DFT results

Nb3Cr2In [Pmma] by DFT (r2SCAN) -> atomic volume 16.8 Å3/atom
CaTi2Rh3 [P4/mmm] by DFT (r2SCAN) -> ρλ along the worst axis 19.2 ×10⁻¹⁶ Ω m²
alpha-PbO2-type germania, C(O) by r²SCAN with HSE06 band edges (remark: further charges may be stable) -> transition level ε(+/2+) measured from the VBM 1.87 eV, transition level ε(+/2+) measured down from the CBM 2.11 eV
AgTi2S4 [C2/m] by hybrid DFT (HSE06) -> computed band gap 0.00 eV
Sr2FeO4 [I4/mmm], (101)-oriented surface, terminated by a half-occupied layer of FeO, with O beneath by DFT (r2SCAN) -> magnetic moment within the atomic spheres of the uppermost Fe atoms 3.53 Bohr magnetons
Mg12Pd6Ga [R-3] by DFT (r2SCAN) -> main component V_zz of the EFG tensor at Pd 5.99 ×10²¹ V/m², asymmetry parameter of the electric field gradient at Pd 0.33, unsigned quadrupole coupling constant (QCC) of Pd 95.5 MHz, highest pure quadrupole resonance frequency of palladium 28.1 MHz, main component V_zz of the EFG tensor at Ga 0.33 ×10²¹ V/m², asymmetry parameter of the electric field gradient at Ga 0.00
WNiRh2 [Pmmn] by DFT (r2SCAN) -> elastic modulus c11 517 GPa, elastic modulus c12 184 GPa, elastic modulus c13 219 GPa, elastic modulus c22 467 GPa, elastic modulus c23 203 GPa, elastic modulus c33 452 GPa
Ca4PNSe [Cmcm] by r²SCAN + SOC -> a-axis electrical conductivity per relaxation time σ/τ of the undoped material at 600 K 7.6e-05 ×10¹⁸ per Ω m s, a-axis electrical conductivity per relaxation time σ/τ of the undoped material at 900 K 0.0059 ×10¹⁸ per Ω m s, relaxation-time-normalized electrical conductivity of the undoped crystal parallel to the b axis at 600 K 2.6e-05 ×10¹⁸ per Ω m s, relaxation-time-normalized electrical conductivity of the undoped crystal parallel to the b axis at 900 K 0.0019 ×10¹⁸ per Ω m s, intrinsic c-axis conductivity normalised by the relaxation time τ at 600 K 7.7e-05 ×10¹⁸ per Ω m s, intrinsic c-axis conductivity normalised by the relaxation time τ at 900 K 0.0059 ×10¹⁸ per Ω m s
Hf4AuSi4 [C2/m] by DFT (r2SCAN) -> DOS(E_F) (with SOC) 0.38 per eV per atom
ZrTeS [Pm] by r²SCAN+rVV10 -> ω_p 2.91 eV, RMS Fermi velocity 3.98 ×10⁵ m/s, ρ_0λ product 27.4 ×10⁻¹⁶ Ω m², ħω_p,min 0.68 eV, highest plasma frequency ω_p in any direction 4.31 eV, figure of merit ρλ along the optimal transport axis 14.3 ×10⁻¹⁶ Ω m²
Pd16Se7 [I-43m] by DFT (r2SCAN) -> ω_p 1.99 eV, RMS Fermi velocity 1.95 ×10⁵ m/s, ρ_0λ product 26.1 ×10⁻¹⁶ Ω m²
Ag2AuGa4 [C2/m] by DFT (PBEsol) (remark: without LO-TO splitting) -> highest-frequency Γ mode without LO–TO splitting 212 cm-1
Rb2RhO4 [C2/m] by hybrid DFT (HSE06) -> magnitude of the largest Rh magnetic moment within atomic spheres 0.36 Bohr magnetons, magnitude of the largest O magnetic moment within atomic spheres 0.12 Bohr magnetons
BaSrAg2P2 [P-3m1] by r²SCAN+rVV10 -> energy above hull (E_hull) 0.0 meV/atom, cohesive energy 3.83 eV per atom, ρ_calc 5.73 g/cm³
Dy2TeS2 [Immm] by hybrid DFT (HSE06) -> E_form -2.10 eV per atom
Y3Os2Au [P4/mmm] by DFT (PBEsol) -> frequency of the lowest Γ-point optical mode (negative values denote imaginary frequencies) 60.56 cm-1
WMoRuNi [Pmm2] by hybrid DFT (HSE06) -> E_form 0.14 eV per atom
SrCrIrO6 [P312] by r²SCAN+U and HSE06 -> frequency of the highest polar LO mode 681 cm-1
Ti2TaB [Cmcm] by DFT (r2SCAN) -> ρλ along the worst axis 27.3 ×10⁻¹⁶ Ω m²
ZnNb6Te8 [P-3] by DFT (r2SCAN) -> wavelength of the dip in R(λ) 480 nm, reflectance at the dip minimum 41 %
V3NiPt [Cmcm] by DFT (r2SCAN) -> E_form -0.35 eV per atom
lanthanum oxyiodide [P4/nmm], 300 K by r²SCAN+rVV10 -> v_median of heat carriers along the axis of largest κ 1.8 km s⁻¹, median relaxation time of heat-carrying phonons along the highest-κ direction 16 ps
Sr7CaPd2O12 [R32], positive charge carriers (holes) by HSE06 + SOC -> maximum S²σ/τ at 300 K 6.0 ×10¹⁰ W/(m K² s), maximum S²σ/τ at 600 K 12 ×10¹⁰ W/(m K² s), maximum S²σ/τ at 900 K 16 ×10¹⁰ W/(m K² s)
silver tricyanomethanide [Ima2] by r²SCAN and r²SCAN+rVV10 -> ε_s 5.8